1. carbon (space group Fd-3m), sulfur–sulfur defect pair (S_C–S_C): r²SCAN complex binding energy (positive if bound) for S_C[+] + S_C[+] → (S_C-S_C)[2+] -0.02 eV, complex binding energy (positive if bound) for S_C[0] + S_C[+] → (S_C-S_C)[+] 1.12 eV, complex binding energy (positive if bound) for S_C[0] + S_C[0] → (S_C-S_C)[0] 1.81 eV, complex binding energy (positive if bound) for S_C[-] + S_C[0] → (S_C-S_C)[-] 2.74 eV, complex binding energy (positive if bound) for S_C[-] + S_C[-] → (S_C-S_C)[2-] 2.77 eV